{"formula": "HfNBr", "sg": "No. 59", "xc": "r²SCAN+D4", "lowest optical phonon frequency at Γ [1/cm]": 56, "maximum zone-center phonon frequency with LO-TO splitting [1/cm]": 698}
{"formula": "KTlCl2", "sg": "I4/mmm", "xc": "r²SCAN+rVV10", "lowest optical phonon frequency at Γ [1/cm]": 33, "maximum zone-center phonon frequency with LO-TO splitting [1/cm]": 194, "average polar-mode frequency ⟨ω⟩ [1/cm]": 74}
{"formula": "Cs2TeI4", "sg": "P4/mmm", "xc": "r²SCAN+rVV10", "lowest optical phonon frequency at Γ [1/cm]": 36, "maximum zone-center phonon frequency with LO-TO splitting [1/cm]": 153}
{"formula": "AlVO4", "sg": "Cmcm", "xc": "r²SCAN+rVV10", "lowest optical phonon frequency at Γ [1/cm]": 191, "maximum zone-center phonon frequency with LO-TO splitting [1/cm]": 1061, "average polar-mode frequency ⟨ω⟩ [1/cm]": 436}